We ran DFT (PBEsol) on tetragonal Al4P3As (space group P-4m2, #115) and found that its wavenumber of the lowest-lying optical phonon at the Brillouin zone centre (negative if imaginary) is 92.48 1/cm, its mean high-frequency relative permittivity is 8.616, its mean coefficient of linear thermal expansion at room temperature is 3.213 ppm/K, its Grüneisen coefficient at a temperature of 300 K is 0.483, its Cp(300 K) is 168.40 J/(mol K) and its S(298.15 K) is 182.64 J/(mol K).

We ran PET-OMAD-S (machine-learned potential) on hexagonal lanthanum oxysulphide (La2O2S) and found that its wavenumber of the lowest-lying optical phonon at the Brillouin zone centre (negative if imaginary) is 78.84 1/cm, its mean coefficient of linear thermal expansion at room temperature is 8.540 ppm/K, its CTE perpendicular to c at room temperature is 7.133 ppm/K, its linear thermal expansion coefficient parallel to the c axis at room temperature is 11.35 ppm/K, its Grüneisen coefficient at a temperature of 300 K is 1.259 and its Cp(300 K) is 114.15 J/(mol K). As measured, La2O2S (P-3m1) has a linear thermal expansion coefficient of 3 10⁻⁶/K (hexagonal, single crystal, in the basal plane) and a linear thermal expansion coefficient of 6 10⁻⁶/K (hexagonal, single crystal, along c).

We ran DFT (PBEsol) on marcasite-type iron diphosphide (FeP2) and found that its wavenumber of the lowest-lying optical phonon at the Brillouin zone centre (negative if imaginary) is 208.3 1/cm, its mean coefficient of linear thermal expansion at room temperature is 5.580 ppm/K, its Grüneisen coefficient at a temperature of 300 K is 1.234, its Cp(300 K) is 60.18 J/(mol K) and its S(298.15 K) is 50.25 J/(mol K).

When tetragonal AlBAs2 (space group P-4m2, #115) is calculated with PET-OMAD-S (machine-learned potential), the wavenumber of the lowest-lying optical phonon at the Brillouin zone centre (negative if imaginary) is 111.2 1/cm, the mean coefficient of linear thermal expansion at room temperature is 3.993 ppm/K, the CTE perpendicular to c at room temperature is 1.325 ppm/K, the linear thermal expansion coefficient parallel to the c axis at room temperature is 9.328 ppm/K, the Grüneisen coefficient at a temperature of 300 K is 0.573 and the Cp(300 K) is 82.32 J/(mol K).